When Sr2Pt2Cd in Immm is calculated with r²SCAN, the planar-surface α_s is 47 %, the plasmonic figure of merit −ε′/ε″ at 633 nm is 0.06, the optical reflectivity at a wavelength of 633 nm is 42 %, the light transmittance τ_v of a layer of thickness 10 nm under daylight illumination is 38 %, the polarization-dependent reflectance difference (633 nm) is 28 points and the imaginary part of the interband dielectric function averaged over 800–2500 nm is 18.5.
We ran r²SCAN on Mg2Pt3AlGe3 in I-4m2 and found that its planar-surface α_s is 27 %, its plasmonic figure of merit −ε′/ε″ at 633 nm is 2.32, its optical reflectivity at a wavelength of 633 nm is 81 % and its light transmittance τ_v of a layer of thickness 10 nm under daylight illumination is 61 %.
When PdPb2 in Fm-3m is calculated with r²SCAN, the planar-surface α_s is 20 %, the plasmonic figure of merit −ε′/ε″ at 633 nm is 2.60, the optical reflectivity at a wavelength of 633 nm is 86 % and the light transmittance τ_v of a layer of thickness 10 nm under daylight illumination is 39 %.
We ran r²SCAN on Mg4AuHg in Pmc21 and found that its planar-surface α_s is 21 %, its plasmonic figure of merit −ε′/ε″ at 633 nm is 1.10, its optical reflectivity at a wavelength of 633 nm is 77 %, its light transmittance τ_v of a layer of thickness 10 nm under daylight illumination is 21 %, its polarization-dependent reflectance difference (633 nm) is 4 points and its intermediate-to-maximum principal plasma frequency ratio is 0.91.